Simulation summary

With strained cells' stresses (r2SCAN), we obtain for wurtzite AlSb (P6_3mc, hexagonal) (temperature: 300, bands: hse06, carriers: holes, doping: 19) a longitudinal modulus used as AMSET input of 98 GPa.
With strained cells' stresses (r2SCAN+rVV10), we obtain for InSbSi2Te6 (R3) (temperature: 600, bands: hse06, carriers: electrons, doping: 19) a longitudinal modulus used as AMSET input of 45 GPa.
With strained cells' stresses (r2SCAN+rVV10), we obtain for SnBeCuAgTe4 (I-4, tetragonal) (temperature: 600, bands: hse06, carriers: electrons, doping: 19) a longitudinal modulus used as AMSET input of 82 GPa.
Calculations on Pb2P2Se6 (R-3, rhombohedral) (temperature: 600, bands: hse06, carriers: holes, doping: 19) with strained cells' stresses (r2SCAN) yield a longitudinal modulus used as AMSET input of 24 GPa.
With strained cells' stresses (r2SCAN+rVV10), we obtain for ScSI (Pmmn, orthorhombic) a longitudinal modulus used as AMSET input of 51 GPa.
With strained cells' stresses (r2SCAN+rVV10), we obtain for AlInSb2 (I-42d, tetragonal) (temperature: 600, bands: hse06, carriers: holes, doping: 19) a longitudinal modulus used as AMSET input of 88 GPa.
Calculations on As2Te2Se (P2_1/c, monoclinic) (temperature: 600, bands: hse06, carriers: electrons, doping: 19) with strained cells' stresses (r2SCAN+rVV10) yield a longitudinal modulus used as AMSET input of 39 GPa.
Calculations on GaSbTe (Pnma, orthorhombic) (temperature: 900, bands: hse06, carriers: holes, doping: 19) with strained cells' stresses (r2SCAN) yield a longitudinal modulus used as AMSET input of 28 GPa.
Calculations on HfSnTe4 (Cmc21) with strained cells' stresses (r2SCAN+rVV10) yield a longitudinal modulus used as AMSET input of 49 GPa.
Calculations on Cu3HgZn2GaSiTe8 (P-4) (temperature: 600, bands: hse06, carriers: holes, doping: 19) with strained cells' stresses (r2SCAN) yield a longitudinal modulus used as AMSET input of 86 GPa.
With strained cells' stresses (r2SCAN+rVV10), we obtain for Ga4Se3S (P21/m) (temperature: 600, bands: hse06, carriers: holes, doping: 19) a longitudinal modulus used as AMSET input of 59 GPa.
With strained cells' stresses (r2SCAN+rVV10), we obtain for In3AsSe3 (Cm, monoclinic) a longitudinal modulus used as AMSET input of 56 GPa.